1. Mg2Ru2O7 (I4_122, #98): r²SCAN cell volume V 488.4 Å³, number of atoms in the cell 44
2. Hf3Se5S (P31m, #157): rev-vdW-DF2 cell volume V 222.5 Å³, number of formula units Z 1, volume per atom 24.72 Å³